Calculated properties

r2SCAN+U+rVV10 gives RbLiCoCl4 in P21/m a Co–Cl nearest-neighbor distance of 2.25 Å, a Li–Cl nearest-neighbor distance of 2.33 Å and a Rb–Cl nearest-neighbor distance of 3.20 Å.
PBEsol, with the gap widened to HSE06's gives 2H-SnS2 in P-3m1, trigonal a high-frequency dielectric constant with the band gap corrected to the HSE06 value of 6.7 and a static dielectric constant with the band gap corrected to the HSE06 value of 13.7.
r2SCAN meta-GGA gives RbHgAlF6 in P312, trigonal a theoretical density of 4.490 g/cc, an average nearest-neighbor distance ⟨dNN⟩ of 1.983 Å, an a-axis length of 5.632 Å, a cell parameter along the c axis of 5.749 Å and a mean distance between the aluminum site and the 6 closest atoms of 1.818 Å.
r2SCAN + SOC gives electrons as charge carriers in Dy2O2(SO4) in C2/c, monoclinic a highest power factor normalised by the relaxation time at 300 K of 5.4 ×10¹⁰ W/(m K² s), a highest power factor normalised by the relaxation time at 600 K of 14 ×10¹⁰ W/(m K² s) and a highest power factor normalised by the relaxation time at 900 K of 19 ×10¹⁰ W/(m K² s).
r2SCAN+rVV10 with HSE06 band edges predicts that the TeO2/phosphorene vdW heterojunction (remark: this method failed a lab check: barrier for holes) has a valence band lineup (phosphorene measured from TeO2) of 1.24 eV.
HSE06 hybrid DFT gives Pt substituting for Rh (site 4 of 4) in ScNb2Rh9 in P4/mmm (2.78% Pt) a density of electronic states g(E) within roughly 0.4 eV on either side of the Fermi level of 0.466 states/eV per atom.
r2SCAN+U gives Pb3V4O3F19 in Cc, monoclinic an energy above the hull (EAH) of 0.0 meV atom⁻¹, a theoretical density of 5.08 g/cc and a formation energy per atom including spin-orbit coupling of -2.734 eV per atom.
r2SCAN meta-GGA gives CoAlO3 in Pna21 a volume per atom of 8.3 Å3/atom.
r2SCAN meta-GGA predicts that GdCuO3 in Pnma (at 300 K) has a lattice thermal conductivity (κl) along [100] of 6.2 W/m-K, a κL along b of 13 W/m-K and a κph ∥ c of 8.0 W/m-K.
r2SCAN meta-GGA gives BaGa2B2O7 in Cmcm, orthorhombic a √⟨u_a²⟩ of B at 298 K of 0.076 Å, a root mean square displacement (RMSD) of B along the crystallographic b axis at 298 K of 0.074 Å, an rms displacement of B along c at 298 K of 0.107 Å, a √⟨u_a²⟩ of O at 298 K of 0.081 Å, a root mean square displacement (RMSD) of O along the crystallographic b axis at 298 K of 0.086 Å and an rms displacement of O along c at 298 K of 0.126 Å.
r2SCAN+rVV10 shifted to the HSE06 gap predicts that Ba4OSe2S in Imma, orthorhombic has a theoretical energy difference ΔE (absorption onset minus band gap) of 0.31 eV, a direct absorption onset at α = 10 μm⁻¹ of 3.33 eV, an absorption coefficient at 589 nm from direct transitions of 0.00 per μm and an ideal PCE at 0.5 μm absorber thickness (direct transitions only) of 6.2 %.
r2SCAN+rVV10 gives Na2CaPbCl6 in R3, rhombohedral an average QTAIM charge of Na of 0.88 e, an average QTAIM charge of Ca of 1.61 e, an average QTAIM charge of Pb of 1.35 e and an average QTAIM charge of Cl of -0.79 e.
r2SCAN+D3(BJ) predicts that NaSrSb in F-43m, cubic has an electron effective mass m* of 0.66 m₀.
r2SCAN+U predicts that KBa2CoO4 in I4/mmm, tetragonal has an energy above the hull (EAH) of 29 meV atom⁻¹ and a theoretical density of 5.34 g/cc.
PBEsol+DMFT gives an Ir atom occupying a Pt lattice site (IrPt) in L12 Fe3Pt (1 in every 8 substituted) a long-time d-shell moment in the paramagnet (maximum over sites) of 2.262 Bohr magnetons and a maximum instantaneous local moment of a d shell of 2.636 Bohr magnetons.
r2SCAN meta-GGA gives the neutral Al vacancy (VAl) in Co5GaAl2B2 in P4/mbm, tetragonal (μ_Al at the Al-rich limit) (remark: ends as Ga on Al's site beside a vacancy of Ga) a ΔM_tot of 0.0 Bohr magnetons.